formula & space group & method & result \\
\hline
Na$_{2}$BeB$_{2}$O$_{5}$ & No. 43 & r2SCAN & unit cell volume (80 atoms) 904.8 Å³ \\
PbSrAsBr & No. 160 & r2SCAN+rVV10 & cell volume (hexagonal axes, 12 atoms) 386.2 Å³; volume per atom 32.18 Å³ \\
CaPt$_{2}$Ge$_{2}$ & No. 139 & r2SCAN & conventional cell volume 189.6 Å³; number of formula units Z 2 \\
Ba$_{2}$Zn$_{3}$Al & No. 69 & r2SCAN & unit cell volume (48 atoms) 1411 Å³ \\